At the r2SCAN meta-GGA level, RhTi3S6 in R-3 shows a volume of the conventional unit cell (hexagonal axes) of 517.8 Å³ and a number of formula units Z of 3.